Within DFT-PBEsol, Pb$_{2}$Sn$_{3}$Si$_{3}$ [#38] is found to have a volume of the unit cell (16 atoms) of 480.9 Å³.

Within DFT-HSE06, BeCd4S5 [I-4] is found to have a volume of the unit cell of 454.4 Å³ and a number of atoms in the cell of 20.

Within DFT-HSE06, GaAuPdPt [#99] is found to have a unit cell volume (Z = 1) of 61.45 Å³ and a volume per atom of 15.36 Å³.

Within DFT-PBEsol, Ti$_{4}$NbN$_{5}$ [#139] is found to have a unit cell volume of 191.4 Å³ and a number of formula units Z of 2.

Sn$_{2}$Ge$_{3}$Te$_{5}$ [#71] was studied in DFT-PBEsol, where its unit-cell volume equals 557.6 Å³ and its number of formula units Z equals 2.

Within PET-OMat-S (machine-learned potential), AgAu$_{2}$ [#194] is found to have a volume of the conventional unit cell of 109.4 Å³ and a number of atoms in the cell of 6.

Zr2Co3RhIn2 [Pn-3m] was studied in DFT-r2SCAN, where its cell volume equals 257.1 Å³ and its number of formula units Z equals 2.

calcite-type chromium borate was studied in DFT-r2SCAN, where its volume of the conventional unit cell (hexagonal axes) equals 259.2 Å³, its number of atoms in the cell equals 30 and its volume per atom equals 8.640 Å³.

Al$_{2}$Ga$_{3}$InMn$_{6}$ [#8] was studied in DFT-PBEsol, where its cell volume (24 atoms) equals 320.9 Å³.

TiB$_{12}$C$_{2}$ [#166] was studied in PET-OMAD-S (machine-learned potential), where its cell volume (hexagonal axes, Z = 3) equals 344.1 Å³.

Within DFT-PBEsol, GeSnC$_{3}$ [#44] (remark: doubtful: it relaxed to a cell whose proportions differ from the given one's by over 8%) is found to have a unit cell volume of 239.8 Å³, a number of atoms in the cell of 20 and a volume per atom of 11.99 Å³.

Within WC, Cd$_{2}$SeTe [#160] is found to have a unit-cell volume (hexagonal axes) of 370.8 Å³ and a number of formula units Z of 3.

GaCu$_{2}$Ti [#216] was studied in SevenNet-0 (machine-learned potential), where its volume of the unit cell (Z = 4) equals 222.9 Å³ and its volume per atom equals 13.93 Å³.

Within DFT-r2SCAN, ScIrSbTe5 [P21/m] is found to have a unit-cell volume (32 atoms) of 943.4 Å³.

Within DFT-PBEsol, MoWGe$_{2}$Si$_{2}$ [#123] is found to have a cell volume of 84.44 Å³, a number of formula units Z of 1 and a volume per atom of 14.07 Å³.

Nb$_{2}$Zr$_{2}$Ge$_{3}$ [#12] was studied in r2SCAN+rVV10, where its unit cell volume equals 256.4 Å³ and its number of atoms in the cell equals 14.

Within DFT (LDA), Mo$_{3}$S$_{5}$Se [#156] is found to have a unit cell volume (Z = 1) of 154.8 Å³ and a volume per atom of 17.20 Å³.

Within DFT-PBE, bismuth vanadate (BiVO$_{4}$) [#115] is found to have a volume of the conventional unit cell (Z = 1) of 74.22 Å³.

Within revPBE, TiHfN$_{2}$F$_{2}$ [#115] is found to have a volume of the conventional unit cell of 66.60 Å³ and a number of formula units Z of 1.

Mn$_{2}$BaB$_{2}$O$_{7}$ [#1] was studied in PBE+U, where its unit cell volume equals 193.3 Å³ and its number of atoms in the cell equals 12.

Pb$_{2}$InAg [#187] was studied in DFT-r2SCAN, where its cell volume (8 atoms) equals 225.5 Å³ and its volume per atom equals 28.19 Å³.

PdPtRuSi$_{3}$ [#99] was studied in DFT (LDA), where its volume of the conventional unit cell equals 79.90 Å³, its number of formula units Z equals 1 and its volume per atom equals 13.32 Å³.

Sr3Cu4Zn4 [Immm] was studied in DFT-r2SCAN, where its volume of the conventional unit cell (22 atoms) equals 469.3 Å³.

PF$_{4}$Br [#129] was studied in PET-MAD-S 1.6 (machine-learned potential), where its cell volume (12 atoms) equals 218.9 Å³.

aluminum nitride (AlN) was studied in rMS-RPBEl, where its unit cell volume equals 42.51 Å³ and its number of atoms in the cell equals 4.

terbium disulfide (TbS$_{2}$) [#14] was studied in DFT-PBEsol, where its cell volume (12 atoms) equals 233.5 Å³.

PtEu [#194] was studied in DFT-PBEsol, where its unit-cell volume equals 98.32 Å³ and its number of formula units Z equals 2.

ZnCdGe$_{2}$As$_{4}$ [#82] was studied in DFT-r2SCAN, where its unit-cell volume equals 382.1 Å³ and its number of atoms in the cell equals 16.

Within DFT-PBEsol, zinc silicon nitride (ZnSiN$_{2}$) [#166] is found to have a volume of the unit cell (hexagonal axes) of 102.8 Å³, a number of atoms in the cell of 12 and a volume per atom of 8.562 Å³.

Within HSE03, AlZnAg$_{2}$Sc$_{4}$ [#166] is found to have a volume of the unit cell (hexagonal axes) of 477.6 Å³ and a number of atoms in the cell of 24.

GeSiN$_{2}$O [#9] was studied in SevenNet-l3i5 (machine-learned potential), where its cell volume (Z = 4) equals 262.5 Å³.

Within PET-OMAD-S (machine-learned potential), Heusler InNi$_{2}$Sc is found to have a volume of the conventional unit cell (16 atoms) of 236.5 Å³.